Crystal & Symmetry & Functional & Result \\
\hline
tetragonal Al3Ti & P4/mmm & EAM (force field) & unit cell volume 68.11 Å³; number of formula units Z 1 \\
hexagonal AlCo6W & P-6m2 & PBE & unit cell volume (Z = 1) 92.43 Å³ \\
HgAs2 & Fmmm & r²SCAN+rVV10+SOC & unit cell volume 287.8 Å³; number of atoms in the cell 12 \\
SnSi4C3Ge2 & P3m1 & GFN1-xTB (tight binding) & unit cell volume 155.0 Å³; number of formula units Z 1 \\
CuCr2O4 & I41/amd & r²SCAN+U & unit cell volume 284.5 Å³; number of atoms in the cell 28 \\
AcGa3(BO3)4 & R32 & r²SCAN & unit cell volume (hexagonal axes, 60 atoms) 607.2 Å³ \\
monoclinic Ge3InN3 & Pm & r²SCAN & unit cell volume (Z = 11) 1201 Å³ \\
TiNbB2 & Amm2 & MACE-MPA-0 (machine-learned potential) & unit cell volume 88.43 Å³; number of formula units Z 2 \\